r²SCAN predicts that Sc3FeN (Pm-3m, #221) (remark: another spin order may be lower) has a magnetic moment per formula unit of 0.78 μB.

r²SCAN predicts that inverse perovskite Sc3InC has a total spin moment of 0.00 μB/formula unit.

r2SCAN+rVV10 gives HgCrO4 (I41/amd) a magnetic moment per formula unit of 0.00 μB.

r2SCAN+rVV10 gives NaSr2IO6 (R-3) a magnetic moment per formula unit of 0.00 μB.

r²SCAN predicts that Na3NiO3 (P-1, #2) has a magnetic moment of 0.00 μB/formula unit.

r²SCAN gives CaCo2As2 (I4/mmm, #139) a net moment of 1.66 μB/formula unit.

r²SCAN gives Ba3InGa3 (C2/m, #12) a net moment per formula unit of 0.39 μB.

LDA predicts that FeTaS4 (Cmmm) has a total spin moment of 0.00 μB/formula unit.

PBE+U predicts that GdPd6As4 (P-6m2, #187) has a magnetic moment of 0.00 μB/formula unit.

r²SCAN predicts that FePtNi4 (Cmmm, #65) has a total magnetization per formula unit of 6.52 μB.

WC gives TiCoPtAl (F-43m, #216) a magnetic moment of 1.67 μB per formula unit.

HSE06 predicts that Fe2Sb3 (R-3c, #167) (remark: other calculations of this phase find no net moment) has a net moment per formula unit of 5.27 μB.

PBE+U gives Rb5FeO4 (Pmn21, #31) a total spin moment of 0.00 μB per formula unit.

r²SCAN predicts that Ti2Nb (P-3m1, #164) has a total magnetic moment per formula unit of 0.00 μB.

r²SCAN gives Cu9Ge (C2, #5) a net magnetic moment of 0.00 μB per formula unit.

HSE12s gives Nb2Cu3Al (P63/mmc, #194) a total magnetic moment of 1.94 μB/formula unit.